With r²SCAN+rVV10, we obtain for Sr₂CaTe₃ (strontium calcium telluride) in Immm an electron band mass of 0.36 m0.

With HISS+SOC, we obtain for VMoN (vanadium molybdenum nitride) in P4/nmm a N(E) within ~0.2 eV of EF of 0.324 states/eV per atom.

Calculations on CoGe (cobalt germanide) in P6/mmm with r²SCAN-L yield an atomic volume of 13.7 Å³/atom.

With DFT-r2SCAN, we obtain for intermetallic LaScIr in P4/nmm a reflectance at a wavelength of 450 nm of 44 %, a reflectance at a wavelength of 550 nm of 38 %, a reflectance at a wavelength of 633 nm of 48 % and a reflectance at a wavelength of 650 nm of 49 %.

Calculations on the (11-20) surface of RuCo3 in P-6m2 (5.1 Å film) with DFT-r2SCAN yield a N(E) within ~0.2 eV of EF of 1.123 states/eV per atom, a degree of spin polarisation around EF of -21.42 % and a highest spin moment of any atom of 2.036 μ_B.

Calculations on Sc2ZrRu3 in P-3m1 with DFT-r2SCAN yield a scandium 3d density of states at the Fermi energy per eV per scandium atom of 0.39, a zirconium 4d density of states at the Fermi energy per eV per zirconium atom of 0.42 and a ruthenium 4d density of states at the Fermi energy per eV per ruthenium atom of 0.36.

With HSE06 + SOC, we obtain for hole carriers in Sr₇CaPd₂O₁₂ (strontium calcium palladium oxide) in R32 a S (900 K, doping 1e+18 cm⁻³) of 785 uV/K, a S (900 K, doping 1e+19 cm⁻³) of 586 uV/K, a S (900 K, doping 1e+20 cm⁻³) of 390 uV/K and a S (900 K, doping 1e+21 cm⁻³) of 205 uV/K.

Calculations on W₇O₆F₃₀ in R-3 with DD-r²SCANH yield a computed direct gap Eg,dir of 6.402 eV.

With HSE06+D3(BJ), we obtain for phenanthrene (C₁₄H₁₀) a computed direct gap Eg,dir of 3.645 eV.

With DFT-r2SCAN, we obtain for intermetallic MgHfPtZn in F-43m an atomic volume of 16.9 Å³/atom.

Calculations on a (105) slab of GdAlSi (gadolinium aluminum silicide) in I4₁md with DFT-r2SCAN yield a surface energy γ of 1.20 J m-2.

With DFT-r2SCAN, we obtain for Sc2Mg3Ag in Pmm2 an unscreened plasma frequency of 3.94 eV, an RMS Fermi velocity of 3.96 ×10⁵ m/s, a product of electrical resistivity ρ and carrier mean free path λ of 13.8 ×10⁻¹⁶ Ω m², a plasma frequency along the direction where it is lowest of 3.43 eV, a Drude plasma energy (maximum over directions) of 4.55 eV and a resistivity × MFP along the best axis of 10.6 ×10⁻¹⁶ Ω m².

Calculations on intermetallic Mg₄AuIn₂ in I4/mmm with PBEsol + SOC yield a ħω_ph at 50% of cumulative ρ(77 K) of 9.3 meV.

Calculations on USb₂O₆ in P-3m1 with DD-RSH-CAM yield a computed energy gap of 2.82 eV.

With DFT-r2SCAN, we obtain for Pd5B2 on 3C-SiC(001) an interfacial energy γ of 1.30 J m-2.

With DFT-r2SCAN, we obtain for BaCr₅Se₈ (barium chromium selenide) in C2/m a modulus of rigidity of 32.4 GPa, a Young's modulus of 82.7 GPa, a transverse contraction ratio of 0.28, a density ρ of 5.63 g/cm3, a modulus of hydrostatic compression of 60.8 GPa and a universal anisotropy index (5G_V/GR + KV/KR − 6) of 0.31.